DFT results

compound	space group	system	method	remark	enthalpy of formation [eV/atom]	lab value
ScZr₄TiSi₄	P4/m	-	r²SCAN	-	-0.89	-
cotunnite-type BaBr₂	-	-	optB86b-vdW	-	-2.33	formation enthalpy -755 kJ/mol (298 K)
C6H6ClN3	P21/c	-	r2SCAN+rVV10	-	-0.12	-
CO₂	Pbcn	-	SevenNet-0+D3(BJ) (machine-learned potential)	-	-1.35	-
Ti2Bi5O12	C2/m	-	MACE-MPA-0 (machine-learned potential)	-	-1.96	-
SrSc₂IrO₆	Pc	-	r²SCAN	-	-2.79	-
Hf₃FeAl₁₂	P4/mmm	-	r²SCAN	-	-0.32	-
Nb₃₆O₃₇	Cmmm	-	r²SCAN	-	-2.22	-
Al2W3N6	P6322	-	r²SCAN	-	-0.96	-
HfPdAl₂	P4/mmm	-	r²SCAN	-	-0.69	-
Cs₂BaCl₄	I4/mmm	-	r2SCAN+D4	-	-2.51	-
Pb₂SnHg₂Te₅	R3m	-	SevenNet-l3i5 (machine-learned potential)	-	-0.23	-
Cs3Cu6Ti2ReTe4Se8	P1	-	r²SCAN	-	-0.73	-
Cs₄TlF₅	I4	-	r2SCAN+D4	-	-2.68	-
LaTi₄Pd₂	P3̄m1	-	r²SCAN	-	-0.23	-
TlY3O6	R-3	-	r²SCAN	-	-3.07	-
CsCuClBr	Cmcm	-	r2SCAN+D4	-	-1.39	-
Ta₂RuAu	I4/mmm	-	r²SCAN	-	-0.20	-
SrAuBi	I4₁md	-	DFT-LDA	doubtful: it includes the strain energy of another functional's geometry	-0.65	-
CaCo₂GeAs	I4mm	-	r²SCAN	-	-0.51	-
half-Heusler ZrPdGe	F-43m	-	RPA@r2SCAN	-	-0.82	-
AgCdAlTe₃	Cm	-	r2SCAN+rVV10	-	-0.42	-
RaCuCmS₃	Cmcm	-	r2SCAN+rVV10	-	-1.89	-
V₁.₅Ti₁.₅O₅	C2/c	random alloy	r2SCAN+U	-	-2.91	-